compound; symmetry; theory; remark; result
Mg3Pd3Zn2; Immm; HSE06 hybrid DFT; doubtful: it relaxed to a cell whose proportions differ from the given one's by over 8%; unit cell volume (Z = 2) 250.6 Å³
rock-salt VC; Fm-3m; PET-OMat-S (machine-learned potential); -; unit cell volume (Z = 4) 72.05 Å³
ScGaO3; Pnma; PET-MAD-S 1.6 (machine-learned potential); -; "unit cell volume 201.0 Å³; number of formula units Z 4"
BaPbP; P4/nmm; r2SCAN meta-GGA; -; unit cell volume (Z = 2) 203.6 Å³